Task: estimate the r2SCAN result for Ni15PdZn4 [P4/mmm].
Answer: mean net atomic charge of Ni from Bader analysis -0.06 e, mean net atomic charge of Pd from Bader analysis -0.35 e and mean net atomic charge of Zn from Bader analysis 0.32 e

Q: What does r2SCAN give for Sc4RhPdCu2 [R-3m]?
A: The mean net atomic charge of Sc from Bader analysis is 1.54 e, the mean net atomic charge of Rh from Bader analysis is -2.05 e, the mean net atomic charge of Pd from Bader analysis is -1.82 e and the mean net atomic charge of Cu from Bader analysis is -1.15 e.

Task: estimate the r2SCAN result for YRhTe [F-43m].
Answer: mean net atomic charge of Y from Bader analysis 1.67 e, mean net atomic charge of Rh from Bader analysis -1.01 e and mean net atomic charge of Te from Bader analysis -0.66 e

Q: What does r2SCAN give for Cs3KAs2O5 [Cm]?
A: The mean net atomic charge of Cs from Bader analysis is 0.84 e, the mean net atomic charge of K from Bader analysis is 0.87 e, the mean net atomic charge of As from Bader analysis is 1.60 e and the mean net atomic charge of O from Bader analysis is -1.32 e.

Task: estimate the r2SCAN result for La3Ni4Si4 [Immm].
Answer: mean net atomic charge of La from Bader analysis 1.51 e, mean net atomic charge of Ni from Bader analysis -0.61 e and mean net atomic charge of Si from Bader analysis -0.52 e

Task: estimate the r2SCAN+U result for K3ZnFe2F9 [C2].
Answer: mean net atomic charge of K from Bader analysis 0.90 e, mean net atomic charge of Zn from Bader analysis 1.52 e, mean net atomic charge of Fe from Bader analysis 1.59 e and mean net atomic charge of F from Bader analysis -0.82 e

Q: What does r2SCAN give for NbPd2 [Immm]?
A: The mean net atomic charge of Nb from Bader analysis is 1.23 e and the mean net atomic charge of Pd from Bader analysis is -0.62 e.

Q: What does r2SCAN give for Ag2TiF6 [P42/mnm]?
A: The mean net atomic charge of Ag from Bader analysis is 0.85 e, the mean net atomic charge of Ti from Bader analysis is 2.53 e and the mean net atomic charge of F from Bader analysis is -0.70 e.

Task: estimate the r2SCAN+rVV10 result for K3Sc3PaS8 [R-3m].
Answer: mean net atomic charge of K from Bader analysis 0.81 e, mean net atomic charge of Sc from Bader analysis 1.89 e, mean net atomic charge of Pa from Bader analysis 2.22 e and mean net atomic charge of S from Bader analysis -1.29 e

Q: What does r2SCAN give for ZrSiO4 [I41/amd]?
A: The mean net atomic charge of Zr from Bader analysis is 2.77 e, the mean net atomic charge of Si from Bader analysis is 3.32 e and the mean net atomic charge of O from Bader analysis is -1.52 e.

Task: estimate the r2SCAN+U result for Bi2Co2O7 [Fd-3m].
Answer: mean net atomic charge of Bi from Bader analysis 2.11 e, mean net atomic charge of Co from Bader analysis 1.58 e and mean net atomic charge of O from Bader analysis -1.05 e

Task: estimate the r2SCAN+rVV10 result for La2GeAt2 [R-3m].
Answer: mean net atomic charge of La from Bader analysis 1.61 e, mean net atomic charge of Ge from Bader analysis -1.92 e and mean net atomic charge of At from Bader analysis -0.65 e

Q: What does r2SCAN give for BaLa(BO3)2 [C2/c]?
A: The mean net atomic charge of Ba from Bader analysis is 1.67 e, the mean net atomic charge of La from Bader analysis is 2.28 e, the mean net atomic charge of B from Bader analysis is 2.40 e and the mean net atomic charge of O from Bader analysis is -1.46 e.

Task: estimate the r2SCAN result for CeCr2B6 [Immm].
Answer: mean net atomic charge of Ce from Bader analysis 1.50 e, mean net atomic charge of Cr from Bader analysis 0.93 e and mean net atomic charge of B from Bader analysis -0.56 e

Task: estimate the r2SCAN result for Y8C4Bi [C2/m].
Answer: mean net atomic charge of Y from Bader analysis 1.44 e, mean net atomic charge of C from Bader analysis -2.45 e and mean net atomic charge of Bi from Bader analysis -1.68 e

Q: What does r2SCAN give for KBi3O4I2 [Amm2]?
A: The mean net atomic charge of K from Bader analysis is 0.83 e, the mean net atomic charge of Bi from Bader analysis is 1.83 e, the mean net atomic charge of O from Bader analysis is -1.24 e and the mean net atomic charge of I from Bader analysis is -0.68 e.

Q: What does r2SCAN+rVV10 give for TlCdGeBr5 [C2/c]?
A: The mean net atomic charge of Tl from Bader analysis is 0.73 e, the mean net atomic charge of Cd from Bader analysis is 1.03 e, the mean net atomic charge of Ge from Bader analysis is 1.03 e and the mean net atomic charge of Br from Bader analysis is -0.56 e.

Task: estimate the r2SCAN result for YSc2Ir3 [P4/mmm].
Answer: mean net atomic charge of Y from Bader analysis 1.66 e, mean net atomic charge of Sc from Bader analysis 1.64 e and mean net atomic charge of Ir from Bader analysis -1.65 e

Q: What does r2SCAN give for Y4Cu7O16 [P-1]?
A: The mean net atomic charge of Y from Bader analysis is 2.26 e, the mean net atomic charge of Cu from Bader analysis is 1.24 e and the mean net atomic charge of O from Bader analysis is -1.11 e.

Task: estimate the r2SCAN result for Ca2Ni3Rh [R-3m].
Answer: mean net atomic charge of Ca from Bader analysis 1.28 e, mean net atomic charge of Ni from Bader analysis -0.51 e and mean net atomic charge of Rh from Bader analysis -1.03 e

Task: estimate the r2SCAN+rVV10 result for Ni5AlTe2 [I4/mmm].
Answer: mean net atomic charge of Ni from Bader analysis -0.40 e, mean net atomic charge of Al from Bader analysis 2.04 e and mean net atomic charge of Te from Bader analysis -0.03 e

Q: What does r2SCAN give for Hf2Al [P63/mmc]?
A: The mean net atomic charge of Hf from Bader analysis is 0.52 e and the mean net atomic charge of Al from Bader analysis is -1.05 e.

Task: estimate the r2SCAN result for Pb3IrO7 [Cmcm].
Answer: mean net atomic charge of Pb from Bader analysis 1.81 e, mean net atomic charge of Ir from Bader analysis 1.98 e and mean net atomic charge of O from Bader analysis -1.06 e

Q: What does r2SCAN give for MgAgInSn [Cm]?
A: The mean net atomic charge of Mg from Bader analysis is 1.54 e, the mean net atomic charge of Ag from Bader analysis is -0.73 e, the mean net atomic charge of In from Bader analysis is -0.05 e and the mean net atomic charge of Sn from Bader analysis is -0.76 e.

Task: estimate the r2SCAN result for ScTiIrZn [F-43m].
Answer: mean net atomic charge of Sc from Bader analysis 1.59 e, mean net atomic charge of Ti from Bader analysis 1.40 e, mean net atomic charge of Ir from Bader analysis -2.45 e and mean net atomic charge of Zn from Bader analysis -0.53 e

Q: What does r2SCAN give for Pt4AgZn5 [P4/mmm]?
A: The mean net atomic charge of Pt from Bader analysis is -0.69 e, the mean net atomic charge of Ag from Bader analysis is -0.22 e and the mean net atomic charge of Zn from Bader analysis is 0.60 e.

Q: What does r2SCAN+rVV10 give for C19H16CrO3Si [P-1]?
A: The mean net atomic charge of Cr from Bader analysis is 1.19 e, the mean net atomic charge of Si from Bader analysis is 2.97 e and the mean net atomic charge of O from Bader analysis is -1.24 e.

Task: estimate the r2SCAN result for La2RhGe2 [C2/m].
Answer: mean net atomic charge of La from Bader analysis 1.47 e, mean net atomic charge of Rh from Bader analysis -1.08 e and mean net atomic charge of Ge from Bader analysis -0.93 e

Q: What does r2SCAN give for ZnGa [P4/mmm]?
A: The mean net atomic charge of Zn from Bader analysis is 0.09 e and the mean net atomic charge of Ga from Bader analysis is -0.09 e.

Q: What does r2SCAN+U+rVV10 give for Ca5MnBr12 [C2/m]?
A: The mean net atomic charge of Ca from Bader analysis is 1.56 e, the mean net atomic charge of Mn from Bader analysis is 1.36 e and the mean net atomic charge of Br from Bader analysis is -0.76 e.

Q: What does r2SCAN+rVV10 give for BaYAuTe2S [Cmcm]?
A: The mean net atomic charge of Ba from Bader analysis is 1.42 e, the mean net atomic charge of Y from Bader analysis is 1.92 e, the mean net atomic charge of Au from Bader analysis is -0.25 e, the mean net atomic charge of Te from Bader analysis is -1.00 e and the mean net atomic charge of S from Bader analysis is -1.08 e.

Task: estimate the r2SCAN result for Pd6AgGa [P4/mmm].
Answer: mean net atomic charge of Pd from Bader analysis -0.15 e, mean net atomic charge of Ag from Bader analysis 0.16 e and mean net atomic charge of Ga from Bader analysis 0.72 e